Simulation summary

PET-OMat-S (machine-learned potential) predicts that PbFe2SnO6 (No. 123) has a unit-cell volume (Z = 1) of 119.7 Å³.
LDA gives LaPt (P63/mmc) a unit-cell volume of 100.2 Å³, a number of formula units Z of 2 and a volume per atom of 25.04 Å³.
LDA predicts that SrMnSO2 (No. 123) has a unit-cell volume (5 atoms) of 66.68 Å³.
r2SCAN gives Ru2Pd4NiPtGe4 (No. 121) a unit-cell volume (24 atoms) of 363.5 Å³ and a volume per atom of 15.15 Å³.
HSE06 gives L10 ZnPt a unit-cell volume of 28.53 Å³ and a number of formula units Z of 1.
HSE06 predicts that α′-Ga2S3 (No. 9) has a unit-cell volume of 446.4 Å³ and a number of atoms in the cell of 20.
r2SCAN gives MgHg4STe4 (No. 119) a unit-cell volume of 663.4 Å³, a number of formula units Z of 2 and a volume per atom of 33.17 Å³.
PBEsol gives Ni2PdSn4 (No. 166) a unit-cell volume (hexagonal axes, Z = 3) of 394.5 Å³.
r2SCAN gives Ca3Ru2Tc2O12 (No. 1) a unit-cell volume (19 atoms) of 221.9 Å³.
GFN1-xTB (tight binding) gives CuPt-ordered GaAlAs2 (R3m) a unit-cell volume (hexagonal axes) of 273.8 Å³ and a number of atoms in the cell of 12.
SevenNet-l3i5 (machine-learned potential) gives ZnGeP2 (No. 25) a unit-cell volume of 81.74 Å³, a number of formula units Z of 1 and a volume per atom of 20.43 Å³.
r²SCAN+rVV10 predicts that SnBr2 (No. 225) has a unit-cell volume (Z = 4) of 377.3 Å³.
r²SCAN+rVV10 predicts that Sr3In3N (No. 63) has a unit-cell volume of 756.0 Å³ and a number of atoms in the cell of 28.
PBE+D3(BJ) gives SbTaAs2Cl2 (P3m1) a unit-cell volume (6 atoms) of 135.3 Å³.
PBE+U predicts that K3Co2O4 (No. 63) has a unit-cell volume (36 atoms) of 606.6 Å³.
SevenNet-0 (machine-learned potential) predicts that MoPdSe4 (No. 14) has a unit-cell volume of 242.1 Å³ and a number of formula units Z of 2.
PBEsol predicts that TiIrCu2 (No. 129) has a unit-cell volume (8 atoms) of 105.6 Å³.
PBE predicts that MnFeAs (P-62m) has a unit-cell volume of 117.1 Å³, a number of atoms in the cell of 9 and a volume per atom of 13.01 Å³.
r2SCAN predicts that Na2BaPtO4 (No. 119) has a unit-cell volume of 244.1 Å³ and a number of formula units Z of 2.
r2SCAN gives KCuThS3 (No. 63) a unit-cell volume of 602.9 Å³, a number of atoms in the cell of 24 and a volume per atom of 25.12 Å³.
PBE+D3(BJ) predicts that AuBiH4 (No. 65) has a unit-cell volume (Z = 2) of 151.5 Å³.
r²SCAN+rVV10 gives AlGeTe3 (No. 162) a unit-cell volume (Z = 2) of 298.5 Å³.
PET-OMat-S (machine-learned potential) gives RhCo4Ni (No. 8) a unit-cell volume (12 atoms) of 137.8 Å³.
r2SCAN predicts that SiGe (No. 51) has a unit-cell volume of 85.33 Å³, a number of formula units Z of 2 and a volume per atom of 21.33 Å³.